DFT results

When BaSiTeO6 in P312 (T = 600 K) is calculated with r²SCAN, the lattice thermal conductivity along the a axis is 5.1 W m-1 K-1, the κL,b is 5.1 W m-1 K-1 and the c-axis lattice thermal conductivity is 2.4 W m-1 K-1.

When zinc gallium selenide (Zn3Ga2Se6) in R3 (T = 600 K) is calculated with r²SCAN, the lattice thermal conductivity is 2.9 W m-1 K-1, the lattice thermal conductivity κ_pure of isotopically pure material is 2.9 W m-1 K-1, the lattice contribution to the thermal conductivity with 100 nm grains is 1.7 W m-1 K-1, the lattice component of thermal diffusivity is 1.7 mm²/s, the CV is 1.71 MJ/(m³ K) and the anharmonic phonon line width in % of frequency (heat-capacity-weighted average) is 3.2.

We ran r²SCAN on Ga5P3Te2S in Pmm2 (T = 300 K) and found that its lattice thermal conductivity along the a axis is 18 W m-1 K-1, its κL,b is 11 W m-1 K-1 and its c-axis lattice thermal conductivity is 9.1 W m-1 K-1.

We ran r²SCAN on MnP-type PtGe in Pnma (at 600 K) (remark: metallic, and in good metals electrons carry most of the heat; by r2SCAN, their part is 33 W/(m K) at 300 K; the lattice part leaves out scattering by electrons, so may be too high) and found that its lattice thermal conductivity along the a axis is 0.95 W m-1 K-1, its κL,b is 1.4 W m-1 K-1 and its c-axis lattice thermal conductivity is 1.2 W m-1 K-1.

We ran r²SCAN on Cu3WO6 in Pa-3 (at 300 K) and found that its lattice thermal conductivity is 1.4 W m-1 K-1, its lattice thermal conductivity κ_pure of isotopically pure material is 1.4 W m-1 K-1, its lattice contribution to the thermal conductivity with 100 nm grains is 1.0 W m-1 K-1, its lattice component of thermal diffusivity is 0.51 mm²/s, its CV is 2.74 MJ/(m³ K) and its anharmonic phonon line width in % of frequency (heat-capacity-weighted average) is 7.2.

When bismuth gallium selenide (BiGa2Se4) in P4/nnc (T = 300 K) is calculated with r2SCAN+rVV10, the lattice thermal conductivity along the a axis is 2.2 W m-1 K-1, the κL,b is 2.2 W m-1 K-1 and the c-axis lattice thermal conductivity is 4.7 W m-1 K-1.

When Cd2P3I in C2/c (T = 600 K) is calculated with r²SCAN, the lattice thermal conductivity is 1.1 W m-1 K-1, the lattice thermal conductivity κ_pure of isotopically pure material is 1.1 W m-1 K-1, the lattice contribution to the thermal conductivity with 100 nm grains is 0.83 W m-1 K-1, the lattice component of thermal diffusivity is 0.67 mm²/s, the CV is 1.66 MJ/(m³ K) and the anharmonic phonon line width in % of frequency (heat-capacity-weighted average) is 5.5.

We ran r2SCAN+rVV10 on mercury cadmium sulfide (HgCd3S4) in Pmn2_1 (T = 300 K) and found that its lattice thermal conductivity is 1.7 W m-1 K-1, its lattice thermal conductivity κ_pure of isotopically pure material is 1.7 W m-1 K-1, its lattice contribution to the thermal conductivity with 100 nm grains is 1.2 W m-1 K-1, its lattice component of thermal diffusivity is 1.1 mm²/s, its CV is 1.53 MJ/(m³ K) and its anharmonic phonon line width in % of frequency (heat-capacity-weighted average) is 2.3.

When silver fluoride (Ag3F8) in P2_1/c (T = 300 K) is calculated with r²SCAN, the lattice thermal conductivity along the a axis is 0.90 W m-1 K-1, the κL,b is 1.1 W m-1 K-1 and the c-axis lattice thermal conductivity is 1.5 W m-1 K-1.

We ran r²SCAN on double perovskite Eu2HoTaO6 (T = 300 K) and found that its lattice thermal conductivity is 3.9 W m-1 K-1, its lattice thermal conductivity κ_pure of isotopically pure material is 3.9 W m-1 K-1, its lattice contribution to the thermal conductivity with 100 nm grains is 2.7 W m-1 K-1, its lattice component of thermal diffusivity is 1.6 mm²/s, its CV is 2.48 MJ/(m³ K) and its anharmonic phonon line width in % of frequency (heat-capacity-weighted average) is 3.0.

We ran r²SCAN on aragonite-type lanthanum borate (T = 600 K) and found that its lattice thermal conductivity is 2.2 W m-1 K-1, its lattice thermal conductivity κ_pure of isotopically pure material is 2.4 W m-1 K-1, its lattice contribution to the thermal conductivity with 100 nm grains is 2.0 W m-1 K-1, its lattice component of thermal diffusivity is 0.78 mm²/s, its CV is 2.87 MJ/(m³ K) and its anharmonic phonon line width in % of frequency (heat-capacity-weighted average) is 4.8.

We ran r²SCAN on barium yttrium bismuth oxide (Ba2YBiO6) in C2/m (T = 300 K) and found that its lattice thermal conductivity is 1.7 W m-1 K-1, its lattice thermal conductivity κ_pure of isotopically pure material is 1.7 W m-1 K-1, its lattice contribution to the thermal conductivity with 100 nm grains is 1.5 W m-1 K-1, its lattice component of thermal diffusivity is 0.76 mm²/s, its CV is 2.21 MJ/(m³ K) and its anharmonic phonon line width in % of frequency (heat-capacity-weighted average) is 4.8.

When K2Be(C2O4)2 in Pnma (at 300 K) is calculated with r²SCAN, the lattice thermal conductivity is 0.94 W m-1 K-1, the lattice thermal conductivity κ_pure of isotopically pure material is 0.95 W m-1 K-1, the lattice contribution to the thermal conductivity with 100 nm grains is 0.87 W m-1 K-1, the lattice component of thermal diffusivity is 0.49 mm²/s and the CV is 1.91 MJ/(m³ K).

We ran r²SCAN on ZrFeRhAl intermetallic in F-43m (T = 600 K) and found that its lattice thermal conductivity is 8.9 W m-1 K-1, its lattice thermal conductivity κ_pure of isotopically pure material is 9.1 W m-1 K-1, its lattice contribution to the thermal conductivity with 100 nm grains is 6.6 W m-1 K-1, its lattice component of thermal diffusivity is 3.3 mm²/s, its CV is 2.74 MJ/(m³ K) and its anharmonic phonon line width in % of frequency (heat-capacity-weighted average) is 0.96.

When strontium calcium telluride (SrCa5Te6) in C2/m (T = 300 K) is calculated with r2SCAN+rVV10, the lattice thermal conductivity along the a axis is 7.1 W m-1 K-1, the κL,b is 6.5 W m-1 K-1 and the c-axis lattice thermal conductivity is 7.2 W m-1 K-1.

When Mg2Ga2Se4S in P-3m1 (at 300 K) is calculated with r2SCAN+rVV10, the lattice thermal conductivity along the a axis is 6.4 W m-1 K-1, the κL,b is 6.4 W m-1 K-1 and the c-axis lattice thermal conductivity is 1.0 W m-1 K-1.

When Sr2CuGaO3S in P4/nmm (at 300 K) is calculated with r²SCAN, the lattice thermal conductivity along the a axis is 3.4 W m-1 K-1, the κL,b is 3.4 W m-1 K-1 and the c-axis lattice thermal conductivity is 1.5 W m-1 K-1.

When BaBe2(BO3)2 in Fddd (T = 600 K) is calculated with r²SCAN, the lattice thermal conductivity is 2.7 W m-1 K-1, the lattice thermal conductivity κ_pure of isotopically pure material is 2.7 W m-1 K-1, the lattice contribution to the thermal conductivity with 100 nm grains is 2.5 W m-1 K-1, the lattice component of thermal diffusivity is 0.86 mm²/s, the CV is 3.11 MJ/(m³ K) and the anharmonic phonon line width in % of frequency (heat-capacity-weighted average) is 4.7.

We ran r²SCAN on CuNb(PO4)2 in P21/m (at 600 K) and found that its lattice thermal conductivity along the a axis is 1.7 W m-1 K-1, its κL,b is 2.1 W m-1 K-1 and its c-axis lattice thermal conductivity is 1.7 W m-1 K-1.

When BaSr11Al4O16F4 in P422 (at 300 K) is calculated with r²SCAN, the lattice thermal conductivity along the a axis is 1.7 W m-1 K-1, the κL,b is 1.7 W m-1 K-1 and the c-axis lattice thermal conductivity is 1.4 W m-1 K-1.

We ran r2SCAN+U on CaMnGeO4 in Pnma (at 600 K) and found that its lattice thermal conductivity along the a axis is 2.1 W m-1 K-1, its κL,b is 3.0 W m-1 K-1 and its c-axis lattice thermal conductivity is 3.3 W m-1 K-1.

When orthorhombic CZGS (T = 600 K) is calculated with r²SCAN, the lattice thermal conductivity is 3.8 W m-1 K-1, the lattice thermal conductivity κ_pure of isotopically pure material is 3.8 W m-1 K-1, the lattice contribution to the thermal conductivity with 100 nm grains is 2.2 W m-1 K-1, the lattice component of thermal diffusivity is 1.7 mm²/s, the CV is 2.18 MJ/(m³ K) and the anharmonic phonon line width in % of frequency (heat-capacity-weighted average) is 5.9.

We ran r2SCAN+U on barium cobalt niobium oxide (Ba2CoNbO6) in I4/mmm (T = 300 K) and found that its lattice thermal conductivity along the a axis is 4.3 W m-1 K-1, its κL,b is 4.3 W m-1 K-1 and its c-axis lattice thermal conductivity is 6.7 W m-1 K-1.

When GeRuS in Pmn2_1 (T = 300 K) is calculated with r²SCAN, the lattice thermal conductivity along the a axis is 24 W m-1 K-1, the κL,b is 18 W m-1 K-1 and the c-axis lattice thermal conductivity is 17 W m-1 K-1.